Q: What does DFT-r2SCAN give for CsK2NaGe9 (I4mm)?
A: The energy of formation is -0.12 eV/atom.

Q: What does r²SCAN+rVV10 shifted to the HSE06 gap give for orthorhombic Sr2Sb2Se5 (Ima2)?
A: The refractive index at 589 nm (along a) is 3.88, the refractive index at 589 nm (along b) is 2.77 and the refractive index at 589 nm (along c) is 2.58.

Task: estimate the r²SCAN and r²SCAN+rVV10 result for Ba2HfSeS3 (Immm).
Answer: highest polar longitudinal frequency 420 cm-1

Q: What does DFT-HSE06 give for OII-hafnium oxide?
A: The lattice thermal conductivity in its best direction at 300 K by the Boltzmann equation in HSE06 is 8.20 W/(m K).

Q: What does DFT-r2SCAN give for a hole trapped by its own lattice distortion in triclinic Bi3SbO7 (P-1)?
A: The trapping energy is 0.48 eV, the level above valence band is 1.18 eV, the distortion energy is 0.70 eV and the hopping barrier is 0.11 eV.

Q: What does DFT-r2SCAN give for rhombohedral MgPt3Ga3 intermetallic (R3m)?
A: The phonon-limited resistivity at 300 K along the best direction in r2SCAN is 13.55 μΩ cm, the ratio of the highest to the lowest resistivity by direction in r2SCAN is 2.56, the phonon-limited resistivity at 77 K by Ziman's formula in r2SCAN is 3.56 μΩ cm, the rise of the phonon-limited resistivity with temperature at 300 K is 0.346 % per K, the Drude lifetime of the electrons at 300 K in r2SCAN is 12.2 fs and the plasma energy in r2SCAN is 4.85 eV.

Q: What does HSE06+SOC give for electrons in Ba3GeO5 (I4/mcm)?
A: The Seebeck coefficient at 600 K (doping 1e+18 per cm³) is -487 μV/K, the Seebeck coefficient at 600 K (doping 1e+19 per cm³) is -294 μV/K, the Seebeck coefficient at 600 K (doping 1e+20 per cm³) is -144 μV/K and the Seebeck coefficient at 600 K (doping 1e+21 per cm³) is -99 μV/K.

Q: What does r²SCAN shifted to the HSE06 gap give for monoclinic sodium strontium tantalum phosphide (Na5SrTaP4) (Cc)?
A: The refractive index at long wavelengths is 2.51, the electronic permittivity is 6.31, the refractive index at 589 nm is 2.99, the birefringence at long wavelengths is 0.063, the birefringence at 589 nm is 0.077 and the onset of direct absorption at 1 per μm is 2.23 eV.

Task: estimate the r²SCAN with HSE06 band edges result for Zn on Be's site in BeZnSn2As4 (I-4) (in the growth that favours it most).
Answer: formation energy with Fermi level in mid gap 0.08 eV

Task: estimate the DFT-r2SCAN result for tetragonal Co2RhGa3 intermetallic (P4/mmm).
Answer: shear modulus 91.9 GPa, Young's modulus 238 GPa, Poisson ratio 0.30, density 9.68 g/cm³, hydrostatic bulk modulus 194 GPa and universal anisotropy index 0.24

Task: estimate the HSE06+SOC result for holes in the valence band of NaCl-type magnesium selenide.
Answer: Seebeck coefficient at 300 K (doping 1e+18 per cm³) 550 μV/K, Seebeck coefficient at 300 K (doping 1e+19 per cm³) 354 μV/K, Seebeck coefficient at 300 K (doping 1e+20 per cm³) 174 μV/K and Seebeck coefficient at 300 K (doping 1e+21 per cm³) 63 μV/K

Q: What does r²SCAN+rVV10 and HSE06 give for hexagonal perovskite cesium copper trichloride (P6122)?
A: The largest shear thickness coupling k2 is 0.0 %, the largest clamped film e31f is 0.02 C/m² and the largest harvesting figure is 0.01 GPa.